1. dicalcium stannide (Ca2Sn) (P63/mmc, no. 194): MACE-MPA-0 (machine-learned potential) conventional cell volume (Z = 2) 181.2 Å³
2. Mn2FeCoAl8 (I4/mmm, no. 139): r2SCAN (remark: doubtful) conventional cell volume 318.8 Å³, number of formula units Z 2
3. hexagonal close-packed lutecium: SevenNet-0 (machine-learned potential) conventional cell volume (2 atoms) 59.08 Å³
4. SrRhSn3 (I4mm, no. 107): r2SCAN conventional cell volume 257.0 Å³, number of atoms in the cell 10
5. Cu2HgTiSSe3 (Cm): r2SCAN+SOC conventional cell volume 359.5 Å³, number of atoms in the cell 16
6. SrGa3Si (I4mm, no. 107): PET-MAD-S 1.6 (machine-learned potential) conventional cell volume (Z = 2) 207.3 Å³
7. BaAu2Al2 (C2/c, no. 15): r2SCAN conventional cell volume (Z = 4) 496.6 Å³
8. Co3Pt2Cu3 (P4mm, no. 99): EAM (force field) conventional cell volume (8 atoms) 94.84 Å³
9. YbPt (Pm-3m, no. 221): PBE conventional cell volume 41.92 Å³, number of formula units Z 1
10. Ti3Mo3N4 (P4mm, no. 99): PET-OMat-S (machine-learned potential) conventional cell volume 111.1 Å³, number of atoms in the cell 10
11. Ti2CdI4 (C2/m, no. 12): PBEsol conventional cell volume (14 atoms) 448.0 Å³
12. SnSi3Te8 (C2, no. 5): PBEsol conventional cell volume 807.0 Å³, number of formula units Z 2
13. GaMoO4 (C2/m): r2SCAN conventional cell volume 249.1 Å³, number of formula units Z 4
14. Mg4VO5 (C2/m, no. 12): r2SCAN+U conventional cell volume 189.2 Å³, number of formula units Z 2
15. Ba2PdTaO6 (Fm-3m, no. 225): r2SCAN conventional cell volume 550.0 Å³, number of atoms in the cell 40, volume per atom 13.75 Å³
16. lutetium oxysulphide (Lu2O2S) (P-3m1, no. 164): r2SCAN+rVV10 conventional cell volume 76.00 Å³, number of atoms in the cell 5
17. K6Be4O(CO3)6 (R-3, no. 148): r2SCAN conventional cell volume (hexagonal axes) 2965 Å³, number of atoms in the cell 210, volume per atom 14.12 Å³
18. bismuth thioiodide (BiSI) (C2/m, no. 12): PET-OMAD-S+D3(BJ) (machine-learned potential) conventional cell volume (Z = 4) 333.5 Å³, volume per atom 27.79 Å³
19. ZrTiO2 (P321): PBEsol conventional cell volume 137.0 Å³, number of formula units Z 3
20. α-moly disilicide (I4/mmm, no. 139): vdW-DF2 conventional cell volume 86.58 Å³, number of formula units Z 2
21. Cs2RbYF6 (Fm-3m, no. 225): r2SCAN conventional cell volume 897.2 Å³, number of formula units Z 4
22. Cs2KHSe2O8 (C2/m, no. 12): PBEsol conventional cell volume 509.1 Å³, number of atoms in the cell 28
23. Y3ScS6 (Cm, no. 8): rVV10 conventional cell volume 491.2 Å³, number of atoms in the cell 20
24. W6RhPt (P4/mmm): PBEsol conventional cell volume 122.1 Å³, number of formula units Z 1, volume per atom 15.26 Å³
25. indium(II) selenide (InSe) (R-3m, no. 166): PBEsol+D3 conventional cell volume (hexagonal axes) 337.0 Å³, number of atoms in the cell 12, volume per atom 28.08 Å³
26. Sr2PdAl (R3m, no. 160): PET-OMat-S (machine-learned potential) conventional cell volume (hexagonal axes, Z = 3) 417.7 Å³
27. trisodium thioantimonite (Na3SbS3) (P213, no. 198): r2SCAN+rVV10 conventional cell volume 633.9 Å³, number of atoms in the cell 28
28. Zr3PtS8 (P-3m1, no. 164): r2SCAN+D3(BJ) (remark: doubtful) conventional cell volume 258.9 Å³, number of formula units Z 1, volume per atom 21.58 Å³
29. CaPtGa3 (I4mm): r2SCAN conventional cell volume (Z = 2) 192.8 Å³
30. Hf2ZrSe6 (P-31m, no. 162): PBE+D3(BJ) conventional cell volume 218.8 Å³, number of atoms in the cell 9
31. Al4Si3O12 (P-1): r2SCAN conventional cell volume 697.7 Å³, number of formula units Z 4
32. titanium disulphide (TiS2) (P-3m1, no. 164): GFN1-xTB (tight binding) (remark: doubtful: it relaxed to a cell whose proportions differ from the given one's by over 8%) conventional cell volume 51.96 Å³, number of formula units Z 1